Computed values

crystal  space group  functional  result
anatase TiO2  -  PBE  volume of the conventional unit cell (12 atoms) 140.3 Å³; volume per atom 11.70 Å³
Li4RhIn  No. 11  r2SCAN  volume of the conventional unit cell (12 atoms) 185.3 Å³
Se  No. 221  PET-MAD-S 1.6 (machine-learned potential)  volume of the conventional unit cell 22.32 Å³; number of atoms in the cell 1
In3GaTe4I4  P1  optPBE-vdW  volume of the conventional unit cell (12 atoms) 487.9 Å³; volume per atom 40.66 Å³
LaTiNi2Ge2  No. 164  BEEF-vdW  volume of the conventional unit cell 106.2 Å³; number of atoms in the cell 6
Ag3OF  No. 12  r2SCAN  volume of the conventional unit cell 297.8 Å³; number of atoms in the cell 20
Ta2V  No. 123  PBEsol  volume of the conventional unit cell 96.87 Å³; number of formula units Z 2
HgSnBi2  No. 59  r2SCAN+rVV10  volume of the conventional unit cell (8 atoms) 232.5 Å³; volume per atom 29.06 Å³
AgAlS2  No. 166  PBEsol+D3  volume of the conventional unit cell (hexagonal axes, 12 atoms) 227.9 Å³
Pt2SnSi2  No. 194  r2SCAN  volume of the conventional unit cell (Z = 2) 176.3 Å³
Rb4CoGe2O7  No. 2  PBE+U  volume of the conventional unit cell 292.7 Å³; number of formula units Z 1
YScCdAg  No. 216  LDA  volume of the conventional unit cell 340.2 Å³; number of formula units Z 4
Cs2AgNbSe4  No. 70  rev-vdW-DF2  volume of the conventional unit cell (Z = 8) 2279 Å³
SnGe2Si2  I-4  r2SCAN+rVV10  volume of the conventional unit cell 470.2 Å³; number of atoms in the cell 20; volume per atom 23.51 Å³
HfZrRuZn  No. 139  optB88-vdW  volume of the conventional unit cell 283.6 Å³; number of atoms in the cell 16
Cu2C2N2SeS  No. 6  PBEsol  volume of the conventional unit cell (8 atoms) 142.6 Å³
AlAu5P  No. 123  OFR2  volume of the conventional unit cell (Z = 1) 121.4 Å³; volume per atom 17.35 Å³
Zr3Cr2N5  No. 12  r2SCAN  volume of the conventional unit cell 218.4 Å³; number of formula units Z 2
SrBi2O6  No. 162  r2SCAN+D4  volume of the conventional unit cell (Z = 1) 142.6 Å³; volume per atom 15.84 Å³
SnCdSeTe  P21/m  rev-vdW-DF2  volume of the conventional unit cell 231.0 Å³; number of atoms in the cell 8; volume per atom 28.88 Å³
alpha-Th  -  PBE  volume of the conventional unit cell 128.2 Å³; number of atoms in the cell 4
Tb2Ti2O5S2  No. 139  HSE06  volume of the conventional unit cell (Z = 2) 324.7 Å³
VFe4Co3  No. 166  r2SCAN  volume of the conventional unit cell (hexagonal axes) 279.8 Å³; number of atoms in the cell 24
BaPd3Si2  P6/mmm  r2SCAN  volume of the conventional unit cell (6 atoms) 112.8 Å³
SiC  No. 186  PET-OMat-S (machine-learned potential)  volume of the conventional unit cell (32 atoms) 335.6 Å³
FrK3F4  No. 65  r2SCAN  volume of the conventional unit cell (Z = 2) 344.4 Å³
SnGe  No. 187  WC  volume of the conventional unit cell 227.3 Å³; number of atoms in the cell 8; volume per atom 28.42 Å³
Cs2HfO3  No. 64  r2SCAN  volume of the conventional unit cell 1183 Å³; number of formula units Z 8; volume per atom 24.64 Å³
TlPuSn2Br8  No. 2  r2SCAN+U  volume of the conventional unit cell (12 atoms) 451.8 Å³
Mg2GeSiN4  No. 31  HSE06  volume of the conventional unit cell 177.3 Å³; number of formula units Z 2
PbGe8Si3  P3m1  PBEsol  volume of the conventional unit cell (Z = 1) 279.5 Å³
Sr2PbSe3  No. 139  r2SCAN+rVV10  volume of the conventional unit cell (12 atoms) 359.3 Å³